First-principles data

crystal & symmetry & system & theory & remark & result \\
\hline
Ca3Si8P14 & P21/c & S on P's site, site 4e at 0.41 0.1 0.29 & DD-RSH-CAM & further charges may be stable & (+/-) defect level above the top of the valence band 1.10 eV; (+/-) defect level below the bottom of the conduction band 0.46 eV \\
Cs4Mg3H10 & Cmce, #64 & K dopant on a Cs site, site 8f at 0 0.05 0.36 & HSE06 & - & (2+/0) defect level above the top of the valence band 1.28 eV; (2+/0) defect level below the bottom of the conduction band 2.99 eV \\